Simulation summary

crystal; space group; case; functional; result
In3AuYb3Ge2; No. 189; (0001) surface, top layer Yb3Au, then In3Ge2; r²SCAN; WF 3.43 eV
CaTl2GeS4; No. 121; -; PBEsol; conduction-band effective mass 0.54 m_e
fluorite calcium fluoride; -; calcium–fluorine divacancy (V_{Ca}–V_{F}); HSE06; "binding energy of the complex (E_F at midgap, positive if bound) 1.37 eV; binding energy of the complex (E_F at the CBM, positive if bound) -0.83 eV"
NH4Li2Be2F7; No. 62; -; r²SCAN; "∂E_g/∂p 199 meV/GPa; theoretical ∂E_g/∂(ln V) -5.56 eV; theoretical derivative of the smallest direct gap with respect to ln V -5.60 eV; bulk modulus of elasticity 27.9 GPa"
Ta2TeSe3; No. 187; -; r²SCAN+rVV10; net spin moment μ_S from a spin-orbit calculation 1.02 μB per formula unit
AlGa2BP3Sb; No. 156; +1.5% isotropic strain within the (0001) plane; PET-MAD-S 1.6 (machine-learned potential); cell volume per atom 20.4 A^3/atom
ThSe(100)/YSb(100) interface, fit 2; -; -; r²SCAN+rVV10; "separation work 1.72 J m⁻²; shortest distance across the interface 2.93 Å; ΔΦ (ThSe relative to YSb) -1.46 eV"
B2 GaCo; -; shear strain of +6.75% between the [001] and [110] directions; r²SCAN; lowest Γ-point phonon frequency excluding acoustic modes (imaginary reported as negative) 204.4 1/cm
Ru2Al3; I4/mmm; -0.5% biaxial strain in the (001) plane; PBEsol; cell volume per atom 13.4 A^3/atom
InMgCaNaBr6; No. 146; -; PBEsol; "lowest Γ-point phonon frequency excluding acoustic modes (imaginary reported as negative) 39.10 1/cm; mean electronic dielectric constant ε_∞ 3.766; orientationally averaged refractive index in the long-wavelength limit 1.941; signed birefringence (n_ε − n_ω) -0.042"
Sr2Pd4Sn3Si; P-4m2; -; r²SCAN; cell volume per atom 22.2 A^3/atom
TiNbMoCu; Pmmm; 1 + 1 superlattice; r²SCAN; ΔE_f -0.07 eV/atom
Cr2LaNaO8; No. 119; -; r²SCAN; "magnitude of C_Q(La) 4.41 MHz; highest nuclear quadrupole resonance frequency of lanthanum 0.945 MHz"
Cu5Pt3; No. 65; -; r²SCAN; cell volume per atom 13.1 A^3/atom
Au3VS2Te2; Cmm2; -; PBEsol; lowest Γ-point phonon frequency excluding acoustic modes (imaginary reported as negative) 34.53 1/cm
MoP2; Cmc21; -1.5% uniaxial strain along [100]; PBEsol; cell volume per atom 14.2 A^3/atom
AlB2-type Ga2Ca; -; -; r²SCAN; worst-axis resistivity scaling figure of merit ρ_0 × λ 16.6 ×10⁻¹⁶ Ω m²
Co4ZrLu; No. 216; (110) surface, non-spin-polarized; PBEsol; WF 4.08 eV
In2La5Ge; No. 55; -; r²SCAN; "free-carrier plasma frequency 1.92 eV; √⟨v_F²⟩ 2.31 ×10⁵ m/s; ρλ 33.3 ×10⁻¹⁶ Ω m²; minimum unscreened plasma frequency 1.50 eV; Drude plasma energy (maximum over directions) 2.53 eV; figure of merit ρλ along the optimal transport axis 19.2 ×10⁻¹⁶ Ω m²"
C9H11O3N; P1; -; HSE06; theoretical energy gap 4.64 eV
WRh6Sb; P4/mmm; -; r²SCAN; "imaginary part of the interband dielectric function at 3 eV 25; imaginary part of the interband dielectric function at 5 eV 8.0"
SbSe11Cl6; No. 1; two solute atoms near each other; rVV10; shortest Sb–Sb distance 3.076 Å
CH4O7P2Pu; No. 2; -; HSE06; theoretical direct gap E_g^dir 3.28 eV
NpKRbO4; No. 107; -; r²SCAN+U; cell volume per atom 18.1 A^3/atom
IrTaZr2; No. 65; -; PBEsol; "D(E) averaged from about 0.4 eV below to about 0.4 eV above E_F 0.906 states/eV per atom; frequency of the highest optical mode at Γ in the computed cell 218.1 1/cm"
SnZnTlCl5; No. 15; -; r²SCAN+rVV10; "electric field gradient (EFG) V_zz at tin nuclei -9.15 ×10²¹ V/m²; asymmetry parameter η of the Sn EFG tensor 0.15"
Tl–Ga2AsP(001) interface; -; -; r²SCAN; interfacial energy 0.79 J m⁻²
AlRhFeZr; No. 216; -; r²SCAN; "E_hull 93 meV/atom; cohesive energy per atom 5.46 eV/atom; theoretical density 7.80 g/cm^3"
delafossite CuInO2; R-3m; Mg on Cu's site, in the growth that favours it most; r²SCAN with HSE06 band edges; "E_form at the VBM (q = +1) 1.00 eV; E_form at the VBM (q = 0) 2.59 eV"
Sn3Zn8Ca3; No. 71; -; r²SCAN; "spectral extent of optical hyperbolicity 0.00 eV; average imaginary part of the interband relative permittivity (800–2500 nm) 52"
Ca2K2AsP; No. 99; -; r²SCAN+rVV10; "in-plane (ab) electron effective mass 0.27 m_e; electron effective mass along [001] 0.44 m_e"
Al5PAs2Sb2; Imm2; -; r²SCAN; reciprocal of the direction-averaged inverse hole effective mass 0.256 m_e